Simulation summary

HSE06 + spin-orbit coupling gives electrons as charge carriers in Sr6CaSn(BO3)6 in No. 148 a Seebeck coefficient at 900 K (doping 1e+18 per cm³) of -579 μV/K, a Seebeck coefficient at 900 K (doping 1e+19 per cm³) of -382 μV/K, a Seebeck coefficient at 900 K (doping 1e+20 per cm³) of -193 μV/K and a Seebeck coefficient at 900 K (doping 1e+21 per cm³) of -42 μV/K. r2SCAN + spin-orbit coupling predicts that electrons as charge carriers in Sr2ZnF6 in No. 64 has a Seebeck coefficient at 900 K (doping 1e+18 per cm³) of -580 μV/K, a Seebeck coefficient at 900 K (doping 1e+19 per cm³) of -382 μV/K, a Seebeck coefficient at 900 K (doping 1e+20 per cm³) of -194 μV/K and a Seebeck coefficient at 900 K (doping 1e+21 per cm³) of -59 μV/K.